DFT-r2SCAN predicts that tetragonal ZnNi3La2Si4 in P-4m2, no. 115 has a volume-specific absorption cross-section σ_abs/V of a small sphere in H₂O (400–700 nm) of 16 μm²/μm³ and a volume-specific absorption cross-section σ_abs/V of a small sphere in H₂O (700–1350 nm) of 7.8 μm²/μm³.
DFT-r2SCAN gives aluminum at the titanium position next to magnesium at the titanium position in anatase TiO2 in I4_1/amd, no. 141 a metastable (−/2−) thermodynamic transition level above the valence band edge of 0.67 eV and a metastable (2−/3−) thermodynamic transition level above the valence band edge of 0.44 eV.
DFT-r2SCAN gives hexagonal Pd6La2Ge3 in P-62m, no. 189 a calculated bandgap energy of 0.00 eV.
DFT-r2SCAN gives tetragonal Co4LaCaP4 in P4/mmm, no. 123 a distance between the nearest cobalt and phosphorus atoms of 2.21 Å, a distance between the nearest calcium and phosphorus atoms of 3.00 Å and a distance between the nearest lanthanum and phosphorus atoms of 3.16 Å.
r²SCAN shifted to the HSE06 gap gives rhombohedral TlNaS2 in R-3m, no. 166 a calculated absorption threshold measured from the band-gap energy of 0.69 eV, a direct absorption onset at α = 10 μm⁻¹ of 2.80 eV, a direct absorption coefficient at 589 nm of 0.68 per μm and a maximum theoretical PV efficiency for a 0.5-micrometer-thick absorber (direct absorption only) of 14.5 %.
DFT-r2SCAN predicts that C15 Co2Zr in Fd-3m, no. 227 has an unscreened plasma frequency of 3.21 eV, an rms Fermi velocity ⟨v_F²⟩^(1/2) of 2.99 ×10⁵ m/s, a ρλ of 15.6 ×10⁻¹⁶ Ω m² and a spin polarisation of the current of 50 %.
r²SCAN+rVV10 predicts that a-Zn0.61In0.33W0.06O1.285 (remark: a learned potential made the glass) has a minimum thermal conductivity at 300 K (Cahill-Pohl model) of 0.89 W/mK, a κ_min (Cahill-Pohl, high-T limit) of 0.98 W/mK, a compressional wave velocity of 4.86 km/s and a transverse speed of sound of 2.38 km/s.
r²SCAN+D3(BJ) predicts that rhombohedral ordered Sb2S1.5Se0.5Te in R3m, no. 160 has a B_0 of 36 GPa.